First-principles data

r²SCAN with spin–orbit coupling run on BiS2 (space group C2/m, #12), holes in the valence band (remark: The undoped crystal's own electrons and holes change the coefficient by 10 μV/K or more up to 10¹⁸ per cm³ at 900 K, and the second set's often at heavier doping and lower temperature too. Those values hang on the gap, and on giving electrons and holes the same relaxation time. r2SCAN usually makes a gap too narrow. HSE06 gives these bands a gap of 1.47 eV) finished: Seebeck coefficient at 900 K (doping 1e+18 per cm³) = 449 μV/K, Seebeck coefficient at 900 K (doping 1e+19 per cm³) = 597 μV/K, Seebeck coefficient at 900 K (doping 1e+20 per cm³) = 405 μV/K, Seebeck coefficient at 900 K (doping 1e+21 per cm³) = 210 μV/K
r²SCAN with spin–orbit coupling run on Mg2TiO4 (space group P4122), holes (remark: The holes are so heavy that they may hop rather than move in bands, which the calculation assumes) finished: Seebeck coefficient at 900 K (doping 1e+18 per cm³) = 874 μV/K, Seebeck coefficient at 900 K (doping 1e+19 per cm³) = 676 μV/K, Seebeck coefficient at 900 K (doping 1e+20 per cm³) = 478 μV/K, Seebeck coefficient at 900 K (doping 1e+21 per cm³) = 280 μV/K
r²SCAN with spin–orbit coupling run on TaGaO4 (space group C2/m, #12), CB electrons finished: Seebeck coefficient at 900 K (doping 1e+18 per cm³) = -730 μV/K, Seebeck coefficient at 900 K (doping 1e+19 per cm³) = -532 μV/K, Seebeck coefficient at 900 K (doping 1e+20 per cm³) = -335 μV/K, Seebeck coefficient at 900 K (doping 1e+21 per cm³) = -154 μV/K
HSE06 with spin–orbit coupling run on PtPbF6 (space group R-3m, #166), CB electrons finished: Seebeck coefficient at 900 K (doping 1e+18 per cm³) = -614 μV/K, Seebeck coefficient at 900 K (doping 1e+19 per cm³) = -417 μV/K, Seebeck coefficient at 900 K (doping 1e+20 per cm³) = -232 μV/K, Seebeck coefficient at 900 K (doping 1e+21 per cm³) = -114 μV/K
r²SCAN with spin–orbit coupling run on BiSO3F (space group P21/m, #11), holes in the valence band finished: Seebeck coefficient at 900 K (doping 1e+18 per cm³) = 779 μV/K, Seebeck coefficient at 900 K (doping 1e+19 per cm³) = 581 μV/K, Seebeck coefficient at 900 K (doping 1e+20 per cm³) = 382 μV/K, Seebeck coefficient at 900 K (doping 1e+21 per cm³) = 185 μV/K
r²SCAN with spin–orbit coupling run on CaSrGeS4 (space group P21/m, #11), holes in the valence band finished: Seebeck coefficient at 900 K (doping 1e+18 per cm³) = 695 μV/K, Seebeck coefficient at 900 K (doping 1e+19 per cm³) = 496 μV/K, Seebeck coefficient at 900 K (doping 1e+20 per cm³) = 300 μV/K, Seebeck coefficient at 900 K (doping 1e+21 per cm³) = 111 μV/K
HSE06 with spin–orbit coupling run on Sb2Te5 (space group C2/m), electrons finished: Seebeck coefficient at 900 K (doping 1e+18 per cm³) = -184 μV/K, Seebeck coefficient at 900 K (doping 1e+19 per cm³) = -316 μV/K, Seebeck coefficient at 900 K (doping 1e+20 per cm³) = -184 μV/K
HSE06 with spin–orbit coupling run on LiGaN4H8 (space group P21, #4), holes in the valence band finished: Seebeck coefficient at 900 K (doping 1e+18 per cm³) = 759 μV/K, Seebeck coefficient at 900 K (doping 1e+19 per cm³) = 560 μV/K, Seebeck coefficient at 900 K (doping 1e+20 per cm³) = 363 μV/K, Seebeck coefficient at 900 K (doping 1e+21 per cm³) = 170 μV/K
r²SCAN with spin–orbit coupling run on yavapaiite-type BaHfP2O8, holes in the valence band finished: Seebeck coefficient at 900 K (doping 1e+18 per cm³) = 835 μV/K, Seebeck coefficient at 900 K (doping 1e+19 per cm³) = 636 μV/K, Seebeck coefficient at 900 K (doping 1e+20 per cm³) = 438 μV/K, Seebeck coefficient at 900 K (doping 1e+21 per cm³) = 242 μV/K
HSE06 with spin–orbit coupling run on HfSrO3 (space group P4/mbm, #127), holes in the valence band finished: Seebeck coefficient at 900 K (doping 1e+18 per cm³) = 832 μV/K, Seebeck coefficient at 900 K (doping 1e+19 per cm³) = 633 μV/K, Seebeck coefficient at 900 K (doping 1e+20 per cm³) = 436 μV/K, Seebeck coefficient at 900 K (doping 1e+21 per cm³) = 247 μV/K
r²SCAN with spin–orbit coupling run on SnTi3O7 (space group P21/m, #11), CB electrons finished: Seebeck coefficient at 900 K (doping 1e+18 per cm³) = -805 μV/K, Seebeck coefficient at 900 K (doping 1e+19 per cm³) = -610 μV/K, Seebeck coefficient at 900 K (doping 1e+20 per cm³) = -412 μV/K, Seebeck coefficient at 900 K (doping 1e+21 per cm³) = -217 μV/K
HSE06 with spin–orbit coupling run on α-NbBiO4, CB electrons finished: Seebeck coefficient at 900 K (doping 1e+18 per cm³) = -772 μV/K, Seebeck coefficient at 900 K (doping 1e+19 per cm³) = -574 μV/K, Seebeck coefficient at 900 K (doping 1e+20 per cm³) = -376 μV/K, Seebeck coefficient at 900 K (doping 1e+21 per cm³) = -181 μV/K
r²SCAN with spin–orbit coupling run on SrPdSi (space group P213), electrons (remark: The undoped crystal's own electrons and holes change the coefficient by 10 μV/K or more up to 10²¹ per cm³ at 300 K, up to 10²¹ at 600 K and up to 10²¹ at 900 K, and the second set's often at heavier doping and lower temperature too. Those values, of which some even have their sign reversed, hang on the overlap, and on giving electrons and holes the same relaxation time. HSE06 gives these bands no gap) finished: Seebeck coefficient at 900 K (doping 1e+18 per cm³) = 28 μV/K, Seebeck coefficient at 900 K (doping 1e+19 per cm³) = 28 μV/K, Seebeck coefficient at 900 K (doping 1e+20 per cm³) = 28 μV/K, Seebeck coefficient at 900 K (doping 1e+21 per cm³) = 26 μV/K
r²SCAN with spin–orbit coupling run on Hf2CaSrO6 (space group Imm2, #44), holes in the valence band finished: Seebeck coefficient at 900 K (doping 1e+18 per cm³) = 865 μV/K, Seebeck coefficient at 900 K (doping 1e+19 per cm³) = 666 μV/K, Seebeck coefficient at 900 K (doping 1e+20 per cm³) = 469 μV/K, Seebeck coefficient at 900 K (doping 1e+21 per cm³) = 277 μV/K
HSE06 with spin–orbit coupling run on BaMg(CO3)2 (space group R-3c), electrons finished: Seebeck coefficient at 900 K (doping 1e+18 per cm³) = -672 μV/K, Seebeck coefficient at 900 K (doping 1e+19 per cm³) = -475 μV/K, Seebeck coefficient at 900 K (doping 1e+20 per cm³) = -282 μV/K, Seebeck coefficient at 900 K (doping 1e+21 per cm³) = -116 μV/K
HSE06 with spin–orbit coupling run on GaCuCOCl4 (space group P-1, #2), holes in the valence band (remark: The holes are so heavy that they may hop rather than move in bands, which the calculation assumes) finished: Seebeck coefficient at 900 K (doping 1e+18 per cm³) = 829 μV/K, Seebeck coefficient at 900 K (doping 1e+19 per cm³) = 630 μV/K, Seebeck coefficient at 900 K (doping 1e+20 per cm³) = 432 μV/K, Seebeck coefficient at 900 K (doping 1e+21 per cm³) = 232 μV/K